{"compound": "ZrMnSi", "space_group": "Pnma", "method": "DFT (r2SCAN)", "cell volume (12 atoms) [Å³]": 194.8, "volume per atom [Å³]": 16.23}
{"compound": "Cs20IrAs3S16F8", "space_group": "Cm", "method": "DFT (r2SCAN)", "cell volume (96 atoms) [Å³]": 3501}